DFT results

Calculations on a-Ge$_{31}$As$_{14}$Se$_{55}$ with r2SCAN+rVV10 (remark: a learned potential made the glass) yield a phonon entropy S$_{ph}$ (T = 300 K) of 4.71 k_B per atom and a zero-point energy of 28.2 meV per atom. Calculations on amorphous Fe65Hf20Co9Si6 with DFT-r2SCAN (remark: a learned potential made the glass) yield a phonon entropy S$_{ph}$ (T = 300 K) of 3.80 k_B per atom and a zero-point energy of 34.8 meV per atom. Calculations on Fe$_{70}$B$_{30}$ amorphous alloy with DFT-r2SCAN (remark: a learned potential made the glass) yield a phonon entropy S$_{ph}$ (T = 300 K) of 2.67 k_B per atom and a zero-point energy of 56.0 meV per atom. With r2SCAN+rVV10, we obtain for amorphous 58ZrO$_2$–42HfO$_2$ (mol%) (remark: a learned potential made the glass) a phonon entropy S$_{ph}$ (T = 300 K) of 2.35 k_B per atom and a zero-point energy of 67.7 meV per atom. Calculations on amorphous Fe65P21Zr8Ga6 with DFT-r2SCAN (remark: a learned potential made the glass) yield a phonon entropy S$_{ph}$ (T = 300 K) of 3.48 k_B per atom and a zero-point energy of 39.0 meV per atom. With r2SCAN+rVV10, we obtain for amorphous 60.3B$_2$O$_3$–27.6SiO$_2$–12.1Al$_2$O$_3$ (mol%) (remark: a learned potential made the glass; the cells have voids) a phonon entropy S$_{ph}$ (T = 300 K) of 1.66 k_B per atom and a zero-point energy of 120 meV per atom. Calculations on amorphous 65SiO$_2$–35MgO (mol%) with r2SCAN+rVV10 (remark: a learned potential made the glass) yield a phonon entropy S$_{ph}$ (T = 300 K) of 1.77 k_B per atom and a zero-point energy of 95.8 meV per atom. Calculations on amorphous 51.4HfO$_2$–21.5La$_2$O$_3$–17.4Al$_2$O$_3$–9.7SiO$_2$ (mol%) with r2SCAN+rVV10 (remark: a learned potential made the glass) yield a phonon entropy S$_{ph}$ (T = 300 K) of 2.42 k_B per atom and a zero-point energy of 70.4 meV per atom. With r2SCAN+rVV10, we obtain for a-C$_{50}$H$_{50}$ (2.273 g/cm3) (remark: a learned potential made the glass; the glass is under strong stress) a phonon entropy S$_{ph}$ (T = 300 K) of 0.401 k_B per atom and a zero-point energy of 257 meV per atom. With r2SCAN+rVV10, we obtain for amorphous 27.4In$_2$O$_3$–49.7ZnO–22.9SnO$_2$ (mol%) (remark: a learned potential made the glass) a phonon entropy S$_{ph}$ (T = 300 K) of 2.69 k_B per atom and a zero-point energy of 60.7 meV per atom. Calculations on amorphous 26.9Li$_2$O–46.2SiO$_2$–20.8B$_2$O$_3$–6.2Al$_2$O$_3$ (mol%) with r2SCAN+rVV10 (remark: a learned potential made the glass) yield a phonon entropy S$_{ph}$ (T = 300 K) of 1.73 k_B per atom and a zero-point energy of 103 meV per atom. With r2SCAN+rVV10, we obtain for amorphous Hf64Zr36 oxide (remark: a learned potential made the glass) a phonon entropy S$_{ph}$ (T = 300 K) of 2.38 k_B per atom and a zero-point energy of 67.5 meV per atom.